DFT results

formula; space group; functional; remark; result
GaVO4 (gallium orthovanadate); I-4, No. 82; HSE; -; "unit cell volume 245.3 Å³; number of formula units Z 2; volume per atom 20.44 Å³"
Ba2CoO6Os; I4/mmm, No. 139; GGA-PBEsol; not the ground state; unit cell volume (20 atoms) 252.5 Å³
AgRuTa2; I4/mmm, No. 139; GGA-PBEsol; -; "unit cell volume 128.0 Å³; number of atoms in the cell 8"
AlCu2GaTe4; I-4, No. 82; r²SCAN; -; "unit cell volume (16 atoms) 437.9 Å³; volume per atom 27.37 Å³"
Li3As (trilithium arsenide); Immm, No. 71; PBEsol+D3(BJ); -; unit cell volume (Z = 2) 105.8 Å³
Ir2NiSi2; P3m1, No. 156; PET-OMat-S (machine-learned potential); -; unit cell volume (10 atoms) 152.2 Å³
Mo3V2; R-3m, No. 166; HSE; -; "unit cell volume (hexagonal axes) 215.7 Å³; number of formula units Z 3; volume per atom 14.38 Å³"
GdIn2Pd; Cmcm, No. 63; r²SCAN; -; "unit cell volume (Z = 4) 356.6 Å³; volume per atom 22.29 Å³"
CGe4Pb; P3m1, No. 156; GGA-PBEsol; -; "unit cell volume (6 atoms) 118.1 Å³; volume per atom 19.69 Å³"
ordered Ge0.5Si0.5O2; F-43m, No. 216; GGA-PBEsol; doubtful; "unit cell volume 453.6 Å³; number of atoms in the cell 24"
CoLaSi2; Cmcm, No. 63; GGA-PBEsol; -; unit cell volume (Z = 4) 278.7 Å³
Cd2Hg4SeTe5; Cm, No. 8; PET-MAD-S 1.6 (machine-learned potential); -; unit cell volume (24 atoms) 825.0 Å³